Computed values

Crystal	Space group	Method	Result
tetragonal TaSbO5	P4/n	HSE06	cell volume V (Z = 2) 191.8 Å³
trigonal Cr3Si11O16Se9	P-3m1	r²SCAN	cell volume V 1431 Å³; number of atoms in the cell 78; volume per atom 18.35 Å³
NiAuCu2In8	I4/mmm	PBEsol	cell volume V 498.2 Å³; number of atoms in the cell 24; volume per atom 20.76 Å³
orthorhombic Ba2MnScO5	Pnma	r2SCAN+U	cell volume V 535.0 Å³; number of formula units Z 4; volume per atom 14.86 Å³
Li4Pd3O8	R-3m	r²SCAN	cell volume V (hexagonal axes, 45 atoms) 434.2 Å³
orthorhombic Rh3AsP	I212121	PBEsol	cell volume V 287.2 Å³; number of formula units Z 4
hexagonal W4TiN5	P-6m2	WC	cell volume V (10 atoms) 99.80 Å³
garnet-type Li3Lu3Mo2O12	-	r2SCAN+U	cell volume V (Z = 8) 1744 Å³
Sr2AgO2I	R-3m	r²SCAN	cell volume V (hexagonal axes, Z = 3) 449.2 Å³
monoclinic Na2Ti6O13 (disodium hexatitanate)	C2/m	HSE06	cell volume V (Z = 2) 509.0 Å³
monoclinic Hf5Se3S	Cm	PBEsol	cell volume V 362.9 Å³; number of formula units Z 2; volume per atom 20.16 Å³
florenskyite (TiFeP)	-	r2SCAN+rVV10	cell volume V 145.1 Å³; number of formula units Z 4
triclinic Ca7AgPd8Te8O48	P-1	r2SCANh	cell volume V 915.8 Å³; number of atoms in the cell 72; volume per atom 12.72 Å³
hexagonal trilithium phosphide	-	r²SCAN	cell volume V 116.1 Å³; number of formula units Z 2
monoclinic Zn4S3Se	Cm	PET-OMAD-S (machine-learned potential)	cell volume V (16 atoms) 319.8 Å³; volume per atom 19.99 Å³
orthorhombic In2Ga2As3Sb	Amm2	r²SCAN	cell volume V 433.9 Å³; number of formula units Z 2